Computed values

HfTi2In [Pmmm] / PBEsol+DMFT / max. long-lived d moment (PM state) 0.231 μB / maximum equal-time d-shell moment 1.660 μB / m*/m_band 1.170